Compound; Space group; Functional; Result
orthorhombic Al4NAs3; Pmm2; SOGGA; conventional cell volume (8 atoms) 150.4 Å³
monoclinic ReMoTiSe6; Cm; rev-vdW-DF2; conventional cell volume (Z = 2) 371.6 Å³
triclinic C10H10Cl2CdN6O2; P-1; rVV10; conventional cell volume (31 atoms) 332.5 Å³
orthorhombic ZrSi2O6; C222; GGA-PBE; "conventional cell volume (Z = 2) 315.5 Å³; volume per atom 17.53 Å³"
tetragonal SnSiO4; I-4; GGA-PBEsol; "conventional cell volume 212.8 Å³; number of atoms in the cell 12"
hexagonal MoTiCAs; P-6m2; r2SCAN-L; "conventional cell volume 106.3 Å³; number of atoms in the cell 8"
orthorhombic silver aluminum selenide; Pmn2_1; GGA-PBEsol; "conventional cell volume 193.9 Å³; number of formula units Z 2"
SmOCl; P4/nmm; SevenNet-0 (machine-learned potential); "conventional cell volume 109.9 Å³; number of atoms in the cell 6"